Computed values

compound  space group  system  method  result
SrFe<sub>2</sub>P<sub>4</sub>O<sub>14</sub>  P-1  -  r2SCAN+U  single-axis rms displacement u<sub>rms</sub> (Sr, 0 K) 0.048 angstrom; single-axis rms displacement u<sub>rms</sub> (Fe, 0 K) 0.040 angstrom; single-axis rms displacement u<sub>rms</sub> (P, 0 K) 0.040 angstrom; single-axis rms displacement u<sub>rms</sub> (O, 0 K) 0.059 angstrom
CaEuAsCl  R3m  -  r2SCAN+U  Curie point 2.6 K; mean-field ordering temperature 4.9 K; Curie–Weiss θ 4.9 K; magnon bandwidth W 0.57 meV; exchange stiffness constant A<sub>ex</sub> 0.01 pJ/m
SrSO<sub>3</sub>  Pnma  -  r²SCAN  44 component of the elastic stiffness tensor in Voigt notation 41.4 GPa; 55 component of the elastic stiffness tensor in Voigt notation 30.7 GPa; 66 component of the elastic stiffness tensor in Voigt notation 24.4 GPa
La<sub>2</sub>SiCl<sub>2</sub>  R-3m  -  HSE06  computed bandgap energy 0.61 eV
MoDyO<sub>4</sub>Cl  C2/m  Pm-on-Dy substitution (Pm<sub>Dy</sub>), in the growth that favours it most  r2SCAN with HSE06 band edges  formation energy with the Fermi level at midgap -0.02 eV
TaW  Cmmm  -  PBEsol + SOC  ħω_p,a 7.7 eV; b-axis plasma energy 7.8 eV; ħω_p,c 7.5 eV
Dy<sub>3</sub>NSe<sub>3</sub>  Pnma  -  r²SCAN  5d orbital population per Dy atom (occupied states) 1.5; occupied Dy 5d band center relative to the valence band maximum -2.31 eV; 2p orbital population per N atom (occupied states) 4.1; occupied N 2p band center relative to the valence band maximum -1.67 eV; 4p orbital population per Se atom (occupied states) 4.7; occupied Se 4p band center relative to the valence band maximum -2.19 eV
Ge  -  Na on a lattice site (Na<sub>Ge</sub>), in the growth that favours it most  r2SCAN with HSE06 band edges  formation energy at the VBM for charge state -2 4.02 eV; formation energy at the VBM for charge state -3 4.51 eV